Crystal	Space group	System	Theory	Remark	Energy of cleavage [J m⁻²]
Pt2SSe2Te	P21	sheet, 2 layers	rVV10	-	0.5
Na2HfI6	R-3	sheet, 3 layers	rev-vdW-DF2	-	0.2
PtSSe	Pm	sheet, 1 layer	HSE06+D3	-	0.3
Ti2Te2P	R-3m	sheet, 3 layers	r2SCAN+D3(BJ)	-	0.5
CuSO4	P21/m	sheet, 2 layers	r2SCAN+D3(BJ)	not the ground state	0.3
ZrSn$_2$S$_4$Se$_2$	C2/m	isolated sheet, 2 layers	r2SCAN+D3(BJ)	-	0.3
InGaSe$_2$	C2/m	isolated sheet, 2 layers	HSE06+D3	-	0.2
HfSnSe4	P21/m	sheet, 2 layers	MACE-MPA-0+D3(BJ) (machine-learned potential)	-	0.4
SiTe	C2	sheet, 3 layers	rVV10	-	0.4
TiS$_3$	Cmcm	isolated sheet, 2 layers	rVV10	-	0.4
InGaSSe$_2$	R3m	isolated sheet, 2 layers	r2SCAN+D3(BJ)	-	0.4
Sn$_2$PtS$_6$	R-3	isolated sheet, 2 layers	rev-vdW-DF2	-	0.3
Hf$_4$ZrSTe$_9$	Cm	isolated sheet, 2 layers	r2SCAN+D3(BJ)-ATM	-	0.3
LuOBr	R-3m	isolated sheet, 2 layers	optB88-vdW	-	0.3